Simulation summary

At the r2SCAN+rVV10 level, monoclinic Cs2KSc3Zr2S10 (Cm, #8) shows a cell volume V (36 atoms) of 972.7 Å³.

At the r2SCAN+rVV10 level, cubic Cs2AgCuCl6 (Fm-3m, #225) shows a cell volume V of 996.8 Å³, a number of formula units Z of 4 and a volume per atom of 24.92 Å³.

At the SevenNet-0 (machine-learned potential) level, tetragonal Cr2Co8In5Ga (I4/mmm, #139) (remark: doubtful: it relaxed to a cell whose proportions differ from the given one's by over 8%) shows a cell volume V (32 atoms) of 441.1 Å³ and a volume per atom of 13.78 Å³.

At the r2SCAN level, rhombohedral Ir3Pt2B (R3m, #160) shows a cell volume V (hexagonal axes) of 241.6 Å³ and a number of formula units Z of 3.

At the HSE06 level, monazite holmium orthophosphate shows a cell volume V of 269.0 Å³, a number of atoms in the cell of 24 and a volume per atom of 11.21 Å³.

According to r2SCAN, RbBaSrTlI6 (R3) has a cell volume V (hexagonal axes, Z = 3) of 1552 Å³.

At the r2SCAN+U level, tetragonal Mn2CrF6 (P4_2/mnm, #136) shows a cell volume V (18 atoms) of 238.7 Å³.

According to RPBE, Ca3Ga3TaSi2O14 (P321) has a cell volume V (23 atoms) of 303.6 Å³ and a volume per atom of 13.20 Å³.

According to PBEsol, cubic HfTiFeIr (F-43m, #216) has a cell volume V (Z = 4) of 241.2 Å³.

According to PET-OMat-S (machine-learned potential), monoclinic Pt3PdGe2Si2 (Pm, #6) has a cell volume V of 128.6 Å³, a number of atoms in the cell of 8 and a volume per atom of 16.07 Å³.

According to r2SCAN-L, Hf2ZrCuN (P4/mmm) has a cell volume V (5 atoms) of 83.65 Å³ and a volume per atom of 16.73 Å³.

At the SOGGA level, hexagonal Mo4GaC2As (P-6m2, #187) shows a cell volume V of 103.8 Å³, a number of atoms in the cell of 8 and a volume per atom of 12.98 Å³.

According to r2SCAN+rVV10, monoclinic PtZrIrS5 (P2_1/m, #11) has a cell volume V of 626.2 Å³, a number of atoms in the cell of 32 and a volume per atom of 19.57 Å³.

At the HSE03 level, tetragonal MgLaAuGe2 (I-4m2, #119) shows a cell volume V of 212.2 Å³, a number of atoms in the cell of 10 and a volume per atom of 21.22 Å³.

According to r2SCAN, ThCr2Si2-type LaCo2P2 (I4/mmm, #139) has a cell volume V (10 atoms) of 159.1 Å³ and a volume per atom of 15.91 Å³.

According to PET-OMAD-S (machine-learned potential), HgZnTe2 (R3m) has a cell volume V (hexagonal axes) of 374.7 Å³, a number of formula units Z of 3 and a volume per atom of 31.22 Å³.